formula	symmetry	functional	energy of mixing from WGe2 and MoGe2 in the I4/mmm structure [meV/atom]
orthorhombic ordered Mo0.5W0.5Ge2	Cmmm, orthorhombic	RPA@r2SCAN	2.173